Simulation summary

rhombohedral lutetium scandium oxide (Lu₃ScO₆) in R3̄, no. 148 | DFT-r2SCAN | clamped-ion dielectric permittivity ε(∞) 3.94 | phonon contribution to the static permittivity 8.62 | refractive index (RI) 1.98 | n_max − n_min 0.019 | reflectance in the transparent region below the gap 0.109 | optical polarizability 15.8 Å³ per formula unit
monoclinic Bi₆HfO₈(PO₄)₂ in C2, no. 5 | DFT-r2SCAN | C44 33.9 GPa | C55 35.9 GPa | C66 9.1 GPa | C15 -12.9 GPa | C25 -7.6 GPa | C35 -13.5 GPa
hexagonal Hf₄C₂AsP in P6̄m2, no. 187 | DFT-r2SCAN | DOS at EF 0.41 per eV per atom
monoclinic Y₄PdPSe₂ in P2/m, no. 10 | DFT-r2SCAN | phosphorus electric field gradient (Vzz) 0.50 ×10²¹ V/m² | ηQ(P) 0.39
Sr2GaNbO6 in I4/m, Mg on Ga's site, in the growth that favours it most | r2SCAN with HSE06 band edges | formation energy (charge +1, Fermi level at VBM) 1.13 eV | formation energy (charge -1, Fermi level at VBM) 2.01 eV
tetragonal Y-Ni-Sn compound YNi₂Sn₂ in P4/nmm, no. 129 | DFT-r2SCAN | 5p orbital population per Sn atom (occupied states) 3.0 | occupied Sn 5p band centre relative to EF -3.28 eV
Ca2Pd2Cd in Immm | DFT-r2SCAN | EPC constant λ 0.199 | electron mean free path at 300 K 17.65 nm
Ba4SrInAl5 in P-6m2 | DFT-r2SCAN | K0 29 GPa